Simulation summary

## KTaS5 (P21/c), O on S's site, site 4e at 0.2 0.22 0.81, in the growth that favours it most
r2SCAN with HSE06 band edges results
defect formation energy of the +1 charge state for EF at the valence band edge: 1.34 eV
defect formation energy of the 0 charge state for EF at the valence band edge: 1.48 eV
defect formation energy of the -1 charge state for EF at the valence band edge: 3.33 eV
defect formation energy of the -2 charge state for EF at the valence band edge: 4.76 eV

## Mg1 O3 Zn2 (Imm2), Ho(Zn) center, in the growth that favours it most
r2SCAN with HSE06 band edges results
defect formation energy of the +1 charge state for EF at the valence band edge: -1.36 eV
defect formation energy of the 0 charge state for EF at the valence band edge: 1.78 eV

## Cs1 Se3 Tm1 Zn1 (Cmcm), Al(Zn) center, in the growth that favours it most
r2SCAN+rVV10 with HSE06 band edges results
remark: further charges may be stable
defect formation energy of the +1 charge state for EF at the valence band edge: -1.48 eV
defect formation energy of the -1 charge state for EF at the valence band edge: 4.13 eV

## Ge1 Mg2 S4 (Pnma), N(S) center, site 4c at 0.41 0.25 0.28, in the growth that favours it most
r2SCAN with HSE06 band edges results
defect formation energy of the +2 charge state for EF at the valence band edge: 2.76 eV
defect formation energy of the 0 charge state for EF at the valence band edge: 3.20 eV
defect formation energy of the -1 charge state for EF at the valence band edge: 4.06 eV

## Al1 As8 In7 (F-43m), Mg(In) center, site 24g at 0.0 0.25 0.25, in the growth that favours it most
r2SCAN+rVV10 with HSE06 band edges results
defect formation energy of the 0 charge state for EF at the valence band edge: 0.83 eV
defect formation energy of the -1 charge state for EF at the valence band edge: 0.87 eV

## rutile GeO2, Ge(i) center, in the growth that favours it most
r2SCAN with HSE06 band edges results
remark: further charges may be stable
defect formation energy of the 0 charge state for EF at the valence band edge: 8.06 eV

## Be2TeS (I-42d), interstitial H, in the growth that favours it most
r2SCAN with HSE06 band edges results
defect formation energy of the +1 charge state for EF at the valence band edge: 1.13 eV
defect formation energy of the -1 charge state for EF at the valence band edge: 3.65 eV

## alpha-PbO, C(O) center, in the growth that favours it most
r2SCAN+rVV10 with HSE06 band edges results
remark: further charges may be stable
defect formation energy of the -2 charge state for EF at the valence band edge: 7.38 eV

## Al4 Ca1 O7 (C2/c), Vac(Al) center, site 8f at 0.12 0.44 0.74, in the growth that favours it most
r2SCAN with HSE06 band edges results
defect formation energy of the +3 charge state for EF at the valence band edge: 4.99 eV
defect formation energy of the +2 charge state for EF at the valence band edge: 4.49 eV
defect formation energy of the +1 charge state for EF at the valence band edge: 4.80 eV
defect formation energy of the 0 charge state for EF at the valence band edge: 6.07 eV
defect formation energy of the -1 charge state for EF at the valence band edge: 7.66 eV
defect formation energy of the -2 charge state for EF at the valence band edge: 9.44 eV

## F6 Ti1 Zn1 (R-3), Zn(Ti) center, in the growth that favours it most
r2SCAN with HSE06 band edges results
remark: further charges may be stable
defect formation energy of the -1 charge state for EF at the valence band edge: 4.51 eV
defect formation energy of the -2 charge state for EF at the valence band edge: 8.60 eV

## Pt2 Se3 Tl1 (P-3m1), I(Se) center, in the growth that favours it most
r2SCAN with HSE06 band edges results
remark: further charges may be stable
defect formation energy of the +1 charge state for EF at the valence band edge: 0.81 eV
defect formation energy of the 0 charge state for EF at the valence band edge: 1.50 eV

## spinel MgIn2S4, Vac(In) center, in the growth that favours it most
r2SCAN with HSE06 band edges results
remark: further charges may be stable
defect formation energy of the +3 charge state for EF at the valence band edge: 0.29 eV
defect formation energy of the +2 charge state for EF at the valence band edge: 0.91 eV
defect formation energy of the +1 charge state for EF at the valence band edge: 1.66 eV
defect formation energy of the -1 charge state for EF at the valence band edge: 4.45 eV
defect formation energy of the -3 charge state for EF at the valence band edge: 7.86 eV

## Ba1 O8 P2 Si1 (C2/m), F(O) center, site 4i at 0.32 0 0.88, in the growth that favours it most
r2SCAN with HSE06 band edges results
remark: further charges may be stable
defect formation energy of the +1 charge state for EF at the valence band edge: -2.40 eV
defect formation energy of the 0 charge state for EF at the valence band edge: 2.52 eV
defect formation energy of the -1 charge state for EF at the valence band edge: 5.99 eV

## sphalerite-type CdTe, As(Te) center, in the growth that favours it most
r2SCAN+rVV10 with HSE06 band edges results
remark: further charges may be stable
defect formation energy of the +1 charge state for EF at the valence band edge: 1.26 eV
defect formation energy of the -1 charge state for EF at the valence band edge: 1.24 eV

## Mg3TeSe2 (Cc), Mg vacancy, site 4a at 0.03 0.41 0.02, in the growth that favours it most
r2SCAN+rVV10 with HSE06 band edges results
defect formation energy of the +4 charge state for EF at the valence band edge: 2.14 eV
defect formation energy of the +3 charge state for EF at the valence band edge: 1.43 eV
defect formation energy of the +2 charge state for EF at the valence band edge: 1.29 eV
defect formation energy of the +1 charge state for EF at the valence band edge: 2.14 eV
defect formation energy of the 0 charge state for EF at the valence band edge: 2.66 eV
defect formation energy of the -1 charge state for EF at the valence band edge: 3.74 eV

## Ag2 Al2 S3 Te1 (C2), Vac(Al) center, in the growth that favours it most
r2SCAN with HSE06 band edges results
defect formation energy of the +3 charge state for EF at the valence band edge: 1.63 eV
defect formation energy of the +2 charge state for EF at the valence band edge: 1.80 eV
defect formation energy of the +1 charge state for EF at the valence band edge: 2.11 eV
defect formation energy of the 0 charge state for EF at the valence band edge: 2.88 eV
defect formation energy of the -1 charge state for EF at the valence band edge: 3.98 eV
defect formation energy of the -2 charge state for EF at the valence band edge: 5.37 eV

## 2H-BaNiO3 (P63/mmc), Cl on O's site, in the growth that favours it most
r2SCAN with HSE06 band edges results
remark: further charges may be stable
defect formation energy of the +1 charge state for EF at the valence band edge: 0.31 eV
defect formation energy of the 0 charge state for EF at the valence band edge: 2.27 eV

## Cd2 Mg1 Te4 Zn1 (I-4), Vac(Te) center, in the growth that favours it most
r2SCAN+rVV10 with HSE06 band edges results
defect formation energy of the +2 charge state for EF at the valence band edge: 0.17 eV
defect formation energy of the +1 charge state for EF at the valence band edge: 1.43 eV
defect formation energy of the 0 charge state for EF at the valence band edge: 1.83 eV
defect formation energy of the -1 charge state for EF at the valence band edge: 3.88 eV
defect formation energy of the -2 charge state for EF at the valence band edge: 5.68 eV

## Bi2 Cl1 Er1 O4 (P4/mmm), Vac(Cl) center, in the growth that favours it most
r2SCAN with HSE06 band edges results
defect formation energy of the +1 charge state for EF at the valence band edge: -1.91 eV
defect formation energy of the 0 charge state for EF at the valence band edge: 0.54 eV

## C1 Hf2 N4 (P-3m1), Hf(i) center, in equilibrium with the phases into which the crystal would decompose
r2SCAN with HSE06 band edges results
defect formation energy of the +4 charge state for EF at the valence band edge: 0.51 eV
defect formation energy of the +3 charge state for EF at the valence band edge: 2.43 eV
defect formation energy of the +2 charge state for EF at the valence band edge: 3.34 eV
defect formation energy of the +1 charge state for EF at the valence band edge: 5.45 eV
defect formation energy of the 0 charge state for EF at the valence band edge: 7.17 eV
defect formation energy of the -1 charge state for EF at the valence band edge: 9.95 eV

## La(CN2)Cl (P21/m), Cl vacancy, in equilibrium with the phases into which the crystal would decompose
r2SCAN with HSE06 band edges results
defect formation energy of the +1 charge state for EF at the valence band edge: -2.03 eV
defect formation energy of the 0 charge state for EF at the valence band edge: 1.64 eV
defect formation energy of the -1 charge state for EF at the valence band edge: 5.83 eV

## Cu1 O6 Y3 (P-1), Y(i) center, in equilibrium with the phases into which the crystal would decompose
r2SCAN with HSE06 band edges results
remark: further charges may be stable
defect formation energy of the +2 charge state for EF at the valence band edge: 0.06 eV
defect formation energy of the +1 charge state for EF at the valence band edge: 2.19 eV

## Bi3 Lu1 O6 (R-3), Cl(O) center, site 18f at 0.02 0.17 0.87, in the growth that favours it most
r2SCAN with HSE06 band edges results
remark: further charges may be stable
defect formation energy of the +1 charge state for EF at the valence band edge: -0.29 eV

## topaz-type Al2GeO4F2, Ga(Ge) center, in the growth that favours it most
r2SCAN with HSE06 band edges results
remark: further charges may be stable
defect formation energy of the 0 charge state for EF at the valence band edge: 0.99 eV
defect formation energy of the -1 charge state for EF at the valence band edge: 3.30 eV

## Ba1 O7 Si2 Zn2 (Cmcm), F(O) center, site 16h at 0.13 0.31 0.54, in the growth that favours it most
r2SCAN with HSE06 band edges results
defect formation energy of the +1 charge state for EF at the valence band edge: -2.31 eV
defect formation energy of the -1 charge state for EF at the valence band edge: 6.49 eV

## Ge1 Hg2 O4 (Fddd), Ge(i) center, in equilibrium with the phases into which the crystal would decompose
r2SCAN+rVV10 with HSE06 band edges results
remark: further charges may be stable
defect formation energy of the +2 charge state for EF at the valence band edge: 0.98 eV
defect formation energy of the +1 charge state for EF at the valence band edge: 3.09 eV
defect formation energy of the 0 charge state for EF at the valence band edge: 5.33 eV

## Be4 Se1 Te3 (P-4m2), Vac(Se) center, in the growth that favours it most
r2SCAN with HSE06 band edges results
defect formation energy of the -4 charge state for EF at the valence band edge: 13.68 eV

## beta-Zn2P2O7 (C2/m), O(i) center, in the growth that favours it most
r2SCAN with HSE06 band edges results
remark: further charges may be stable
defect formation energy of the 0 charge state for EF at the valence band edge: 3.00 eV
defect formation energy of the -1 charge state for EF at the valence band edge: 5.28 eV
defect formation energy of the -2 charge state for EF at the valence band edge: 7.57 eV

## M-type LuTaO4, Cl(O) center, site 8f at 0.16 0.29 0.66, in the growth that favours it most
r2SCAN with HSE06 band edges results
remark: further charges may be stable
defect formation energy of the +1 charge state for EF at the valence band edge: -1.43 eV
defect formation energy of the 0 charge state for EF at the valence band edge: 2.80 eV
defect formation energy of the -1 charge state for EF at the valence band edge: 7.53 eV

## Ruddlesden-Popper K3Zn2F7, K(i) center, in the growth that favours it most
r2SCAN with HSE06 band edges results
defect formation energy of the 0 charge state for EF at the valence band edge: 4.49 eV

## La2ZnTiO6 (P21/c), La on Zn's site, in the growth that favours it most
r2SCAN with HSE06 band edges results
remark: further charges may be stable
defect formation energy of the +1 charge state for EF at the valence band edge: -0.63 eV

## Ag2 F6 Se1 (P4_2/mnm), Vac(Ag) center, in the growth that favours it most
r2SCAN with HSE06 band edges results
remark: further charges may be stable; By its imaginary polar vibration the perfect crystal would distort at 0 K, and these numbers are for the undistorted form; Its formation energy is below zero at every Fermi level, so either the crystal takes up this defect in bulk, or a competing phase that would limit it isn't listed
defect formation energy of the -1 charge state for EF at the valence band edge: 0.56 eV